Simulation summary

Formula; Space group; Case; Theory; Remark; Result
Sc₃MnAl₃Ge₂; P6̄2m; -; DFT-r2SCAN; -; resistivity–mean free path product along the worst axis 37.3 ×10⁻¹⁶ Ω m²
CuInAl₄S₈; R3m; 600 K; DFT-r2SCAN; -; "upper cut-off frequency enclosing 50% of the integrated spectral thermal conductivity κ(ω) for 100 nm grains 58 1/cm; upper cut-off frequency enclosing 90% of the integrated spectral thermal conductivity κ(ω) for 100 nm grains 189 1/cm"
HfFe₂Pt₅; P4/mmm; -; DFT-r2SCAN; the crystal is unstable; exothermicity of reaction with solid S 0.85 eV per S atom
Hf₆MnSb₂; P6̄2m; -; DFT-r2SCAN; metallic, and in good metals electrons carry most of the heat; "Pugh's ratio B/G 1.85; longitudinal sound velocity 4.13 km/s; transverse wave speed cT 2.31 km/s; mean sound speed 2.58 km/s; Debye temperature 278 K; amorphous limit of the lattice thermal conductivity 0.64 W/(m K)"